Computed values

With r²SCAN, we obtain for PdCu$_{3}$Ga$_{8}$ [No. 123] a volume of the unit cell of 186.4 Å³ and a number of formula units Z of 1.
Calculations on Ti$_{4}$Ni$_{3}$Pd$_{9}$ [No. 194] with r²SCAN yield a conventional cell volume (Z = 2) of 447.7 Å³.
Calculations on Co$_{3}$CuNi$_{4}$ [No. 10] with SevenNet-l3i5 (machine-learned potential) yield a cell volume (Z = 1) of 87.33 Å³.
Calculations on SrRh$_{3}$Co$_{3}$As$_{4}$ [No. 187] with GGA-PBE yield a cell volume V of 166.7 Å³, a number of formula units Z of 1 and a volume per atom of 15.15 Å³.